[r²SCAN+rVV10 shifted to the HSE06 gap] C4H12F3FeN2O4S [P-1]: photon energy hν at the 1 per micron onset of direct absorption = 4.20 eV, theoretical onset energy in excess of the band gap Eg = 0.21 eV, photon energy hν at the 10 per micron onset of direct absorption = 4.59 eV, absorption coefficient at 589 nm from direct transitions = 0.00 per μm, ideal solar cell efficiency for a 0.5 μm thick absorber with direct absorption only = 0.0 %
[r2SCAN] TlKSeO3 [P-3m1]: 3p-projected electron count per K site in the occupied bands = 6.0, occupied K 3p band center relative to the valence band maximum = -11.93 eV, 6s-projected electron count per Tl site in the occupied bands = 1.9, occupied Tl 6s band center relative to the valence band maximum = -3.58 eV, 6p-projected electron count per Tl site in the occupied bands = 0.6, occupied Tl 6p band center relative to the valence band maximum = -2.34 eV
[r2SCAN] Pd6NiFe2 [Fmmm]: plasma energy ħω_p = 5.59 eV, RMS Fermi velocity = 5.80 ×10⁵ m/s, λ × ρ0 = 11.9 ×10⁻¹⁶ Ω m², minimum plasma energy ħω_p = 5.43 eV, plasma frequency along the direction where it is highest = 5.76 eV, ρ0λ along the best axis = 11.1 ×10⁻¹⁶ Ω m²
[r2SCAN] amorphous Si0.7La0.3O1.85–monolayer WS2 interface (remark: a learned potential made the glass; this method failed its lab check): ρ (insulator) = 3.564 g/cc, insulator's high-frequency relative permittivity ε∞ = 2.716
[vdW-DF-C09] Sb2H8IBr [P4mm]: mean atomic volume = 15.5 A^3/atom
[LDA] AlAu [P6_3/mmc]: formation energy from the elements = -0.40 eV/atom [experiment: AlAu (phase not stated): formation enthalpy = -0.401 eV/atom (assumed ordered)]
[r²SCAN+rVV10] Ra3Rb2Br8 [C2/m]: formation energy from the elements = -2.21 eV/atom
[r²SCAN+rVV10] Lu2O3(110) deposited on t-HfO2(100): interfacial work of separation = 3.35 J m⁻², closest atomic contact across the interface = 2.07 angstrom, interfacial dipole energy = -0.856 eV